First-principles data

We ran derived from perturbation theory for the dielectric response (r2SCAN) on monoclinic hafnium trisulphide [No. 11] and found that its largest principal refractive index is 2.80 and its largest principal Born charge of Hf is 5.61 e.
We ran derived from perturbation theory for the dielectric response (r2SCAN) on monoclinic LiTaOCl4 [No. 12] and found that its largest principal refractive index is 2.05 and its largest principal Born charge of Ta is 10.32 e.
When monoclinic nickel ditelluride [No. 15] is calculated with derived from perturbation theory for the dielectric response (r2SCAN), the largest principal refractive index is 5.03 and the mean Born charge of Ni is -1.91 e.
When monoclinic dibismuth triselenide [No. 8] is calculated with derived from perturbation theory for the dielectric response (r2SCAN), the largest principal refractive index is 5.37 and the mean Born charge of Bi is 6.77 e.